Calculated properties

r2SCAN predicts that Tl$_3$Gd [Pm$\bar{3}$m] has an energy above the convex hull of 0.0 meV/atom, an E$_{coh}$ of 2.87 eV atom⁻¹, a D(E$_F$) of 0.52 per eV per atom, a Sommerfeld constant without mass enhancement of 4.92 mJ/(mol K²), a ρ of 11.94 g cm⁻³ and a formation energy E$_f$ calculated with spin–orbit coupling (SOC) of -0.345 eV atom⁻¹. When it is measured, the formation enthalpy is -35.22 kcal/mol (AuCu3 type, 298 K, DTA). r2SCAN gives SrCa2La [R-3m] an energy above the convex hull of 65 meV/atom, an E$_{coh}$ of 2.41 eV atom⁻¹, a D(E$_F$) of 1.11 per eV per atom, a Sommerfeld constant without mass enhancement of 10.44 mJ/(mol K²) and a ρ of 2.83 g cm⁻³. r2SCAN gives Rh$_2$FeHf$_3$ [P4/mmm] an energy above the convex hull of 33 meV/atom, an E$_{coh}$ of 6.44 eV atom⁻¹, a D(E$_F$) of 0.64 per eV per atom, a Sommerfeld constant without mass enhancement of 9.06 mJ/(mol K²), a ρ of 13.16 g cm⁻³ and a formation energy E$_f$ calculated with spin–orbit coupling (SOC) of -0.672 eV atom⁻¹. r2SCAN gives LaY2Cu6 [P6/mmm] an energy above the convex hull of 16 meV/atom, an E$_{coh}$ of 4.16 eV atom⁻¹, a D(E$_F$) of 0.68 per eV per atom, a Sommerfeld constant without mass enhancement of 14.40 mJ/(mol K²) and a ρ of 6.79 g cm⁻³. r2SCAN gives SnRh$_3$Mg$_2$ [P$\bar{3}$m1] an energy above the convex hull of 0.0 meV/atom, an E$_{coh}$ of 4.50 eV atom⁻¹, a D(E$_F$) of 0.23 per eV per atom, a Sommerfeld constant without mass enhancement of 3.30 mJ/(mol K²), a ρ of 8.65 g cm⁻³ and a formation energy E$_f$ calculated with spin–orbit coupling (SOC) of -0.660 eV atom⁻¹. r2SCAN predicts that Ga$_4$ZnPt$_3$Ba$_2$ [P$\bar{4}$m2] has an energy above the convex hull of 43 meV/atom, an E$_{coh}$ of 4.14 eV atom⁻¹, a D(E$_F$) of 0.51 per eV per atom, a Sommerfeld constant without mass enhancement of 12.0 mJ/(mol K²), a ρ of 9.42 g cm⁻³ and a formation energy E$_f$ calculated with spin–orbit coupling (SOC) of -0.731 eV atom⁻¹. r2SCAN predicts that AgRhY$_2$C [P4/mmm] has an energy above the convex hull of 45 meV/atom, an E$_{coh}$ of 5.36 eV atom⁻¹, a D(E$_F$) of 0.28 per eV per atom, a Sommerfeld constant without mass enhancement of 3.35 mJ/(mol K²) and a ρ of 6.89 g cm⁻³. r2SCAN gives Sn$_{11}$Y$_5$ [Immm] an energy above the convex hull of 10 meV/atom, an E$_{coh}$ of 4.12 eV atom⁻¹, a D(E$_F$) of 0.40 per eV per atom, a Sommerfeld constant without mass enhancement of 15.2 mJ/(mol K²), a ρ of 6.95 g cm⁻³ and a formation energy E$_f$ calculated with spin–orbit coupling (SOC) of -0.590 eV atom⁻¹. r2SCAN predicts that Ce2Y3PuS6 [C2/m] has an energy above the convex hull of 3 meV/atom, an E$_{coh}$ of 5.73 eV atom⁻¹, a D(E$_F$) of 0.61 per eV per atom, a Sommerfeld constant without mass enhancement of 17.2 mJ/(mol K²), a ρ of 6.08 g cm⁻³ and a formation energy E$_f$ calculated with spin–orbit coupling (SOC) of -2.279 eV atom⁻¹. r²SCAN+rVV10 gives Sc2SnTe [I41/amd] an energy above the convex hull of 36 meV/atom, an E$_{coh}$ of 4.64 eV atom⁻¹, a D(E$_F$) of 0.18 per eV per atom, a Sommerfeld constant without mass enhancement of 1.68 mJ/(mol K²), a ρ of 5.51 g cm⁻³ and a formation energy E$_f$ calculated with spin–orbit coupling (SOC) of -1.036 eV atom⁻¹. r2SCAN predicts that Sr2Cr3As2O2 [I4/mmm] has an energy above the convex hull of 0.0 meV/atom, an E$_{coh}$ of 4.39 eV atom⁻¹, a D(E$_F$) of 0.37 per eV per atom, a Sommerfeld constant without mass enhancement of 7.83 mJ/(mol K²) and a ρ of 5.57 g cm⁻³. r2SCAN predicts that La2AgGa3Al4 [P-4m2] has an energy above the convex hull of 13 meV/atom, an E$_{coh}$ of 3.88 eV atom⁻¹, a D(E$_F$) of 0.23 per eV per atom, a Sommerfeld constant without mass enhancement of 5.4 mJ/(mol K²) and a ρ of 5.68 g cm⁻³. r2SCAN predicts that ZnTi$_2$N [Cmcm] has an energy above the convex hull of 0.0 meV/atom, an E$_{coh}$ of 5.08 eV atom⁻¹, a D(E$_F$) of 0.52 per eV per atom, a Sommerfeld constant without mass enhancement of 4.92 mJ/(mol K²) and a ρ of 5.78 g cm⁻³. r²SCAN+rVV10 gives La$_4$GeTeSe$_2$ [P2/m] an energy above the convex hull of 25 meV/atom, an E$_{coh}$ of 5.51 eV atom⁻¹, a D(E$_F$) of 0.40 per eV per atom, a Sommerfeld constant without mass enhancement of 7.52 mJ/(mol K²), a ρ of 6.26 g cm⁻³ and a formation energy E$_f$ calculated with spin–orbit coupling (SOC) of -1.895 eV atom⁻¹. r2SCAN predicts that Pd$_2$MnMg [I4/mmm] has an energy above the convex hull of 30 meV/atom, an E$_{coh}$ of 3.89 eV atom⁻¹, a D(E$_F$) of 0.27 per eV per atom, a Sommerfeld constant without mass enhancement of 2.52 mJ/(mol K²) and a ρ of 7.95 g cm⁻³. r2SCAN gives Ga$_9$Ru$_5$Sm$_2$ [I4/mmm] an energy above the convex hull of 0.0 meV/atom, a D(E$_F$) of 0.20 per eV per atom, a Sommerfeld constant without mass enhancement of 7.5 mJ/(mol K²) and a ρ of 9.30 g cm⁻³. r2SCAN gives Ga$_2$NiZr$_2$ [C2/m] an energy above the convex hull of 51 meV/atom, an E$_{coh}$ of 5.00 eV atom⁻¹, a D(E$_F$) of 0.75 per eV per atom, a Sommerfeld constant without mass enhancement of 8.90 mJ/(mol K²) and a ρ of 7.35 g cm⁻³. r2SCAN gives Mg3Zr13 [Amm2] an energy above the convex hull of 53 meV/atom, an E$_{coh}$ of 4.90 eV atom⁻¹, a D(E$_F$) of 0.86 per eV per atom, a Sommerfeld constant without mass enhancement of 32.6 mJ/(mol K²) and a ρ of 5.64 g cm⁻³. r²SCAN+rVV10 gives Sn$_2$ZnCuAs$_4$ [I$\bar{4}$] an energy above the convex hull of 33 meV/atom, an E$_{coh}$ of 3.25 eV atom⁻¹, a D(E$_F$) of 0.33 per eV per atom, a Sommerfeld constant without mass enhancement of 6.24 mJ/(mol K²), a ρ of 5.71 g cm⁻³ and a formation energy E$_f$ calculated with spin–orbit coupling (SOC) of -0.126 eV atom⁻¹. r2SCAN gives ScMnPd6 [P4/mmm] an energy above the convex hull of 10 meV/atom, an E$_{coh}$ of 4.59 eV atom⁻¹, a D(E$_F$) of 0.82 per eV per atom, a Sommerfeld constant without mass enhancement of 15.44 mJ/(mol K²) and a ρ of 10.03 g cm⁻³. r2SCAN gives PtSc$_3$N [Pnma] an energy above the convex hull of 19 meV/atom, an E$_{coh}$ of 5.99 eV atom⁻¹, a D(E$_F$) of 0.85 per eV per atom, a Sommerfeld constant without mass enhancement of 10.00 mJ/(mol K²), a ρ of 6.95 g cm⁻³ and a formation energy E$_f$ calculated with spin–orbit coupling (SOC) of -1.484 eV atom⁻¹. r2SCAN predicts that Ir$_2$Rh$_3$ [P2$_1$/m] has an energy above the convex hull of 3 meV/atom, an E$_{coh}$ of 6.14 eV atom⁻¹, a D(E$_F$) of 1.10 per eV per atom, a Sommerfeld constant without mass enhancement of 13.00 mJ/(mol K²), a ρ of 16.56 g cm⁻³ and a formation energy E$_f$ calculated with spin–orbit coupling (SOC) of -0.033 eV atom⁻¹. r2SCAN predicts that In$_4$MgCuS$_8$ [R3m] has an energy above the convex hull of 48 meV/atom, an E$_{coh}$ of 3.57 eV atom⁻¹, a D(E$_F$) of 0.33 per eV per atom, a Sommerfeld constant without mass enhancement of 10.9 mJ/(mol K²) and a ρ of 4.41 g cm⁻³. r2SCAN predicts that RuTiAs [Ima2] has an energy above the convex hull of 20 meV/atom, an E$_{coh}$ of 5.41 eV atom⁻¹, a D(E$_F$) of 0.50 per eV per atom, a Sommerfeld constant without mass enhancement of 3.54 mJ/(mol K²) and a ρ of 8.36 g cm⁻³. r2SCAN predicts that Ga$_4$Ni$_4$Ca$_3$ [I$\bar{4}$3m] has an energy above the convex hull of 0.0 meV/atom, an E$_{coh}$ of 3.80 eV atom⁻¹, a D(E$_F$) of 0.40 per eV per atom, a Sommerfeld constant without mass enhancement of 10.2 mJ/(mol K²) and a ρ of 5.35 g cm⁻³. r2SCAN predicts that ScMnAu4 [P4/mmm] has an energy above the convex hull of 18 meV/atom, an E$_{coh}$ of 4.06 eV atom⁻¹, a D(E$_F$) of 0.35 per eV per atom, a Sommerfeld constant without mass enhancement of 4.98 mJ/(mol K²), a ρ of 13.94 g cm⁻³ and a formation energy E$_f$ calculated with spin–orbit coupling (SOC) of -0.584 eV atom⁻¹. r2SCAN predicts that FeEuOSe [P4/nmm] has an energy above the convex hull of 51 meV/atom, an E$_{coh}$ of 4.89 eV atom⁻¹, a D(E$_F$) of 0.90 per eV per atom, a Sommerfeld constant without mass enhancement of 8.48 mJ/(mol K²) and a ρ of 7.06 g cm⁻³. r2SCAN predicts that Ni$_2$BaAs$_4$ [Immm] has an energy above the convex hull of 53 meV/atom, an E$_{coh}$ of 3.81 eV atom⁻¹, a D(E$_F$) of 0.27 per eV per atom, a Sommerfeld constant without mass enhancement of 4.41 mJ/(mol K²) and a ρ of 6.25 g cm⁻³. r2SCAN gives Ga$_2$Rh$_5$Ge [Pbam] an energy above the convex hull of 0.0 meV/atom, an E$_{coh}$ of 5.16 eV atom⁻¹, a D(E$_F$) of 0.45 per eV per atom, a Sommerfeld constant without mass enhancement of 8.40 mJ/(mol K²) and a ρ of 10.95 g cm⁻³. r2SCAN gives Zr$_5$Ge$_4$ [Pnma] an energy above the convex hull of 0.0 meV/atom, an E$_{coh}$ of 5.81 eV atom⁻¹, a D(E$_F$) of 0.40 per eV per atom, a Sommerfeld constant without mass enhancement of 8.55 mJ/(mol K²) and a ρ of 7.11 g cm⁻³. r2SCAN gives CuRhLa [P$\bar{6}$m2] an energy above the convex hull of 116 meV/atom, an E$_{coh}$ of 4.87 eV atom⁻¹, a D(E$_F$) of 0.56 per eV per atom, a Sommerfeld constant without mass enhancement of 3.99 mJ/(mol K²) and a ρ of 8.06 g cm⁻³. r2SCAN predicts that In$_3$Ti$_3$Sc [P6$_3$/m] has an energy above the convex hull of 69 meV/atom, an E$_{coh}$ of 3.87 eV atom⁻¹, a D(E$_F$) of 0.51 per eV per atom, a Sommerfeld constant without mass enhancement of 8.47 mJ/(mol K²) and a ρ of 6.29 g cm⁻³.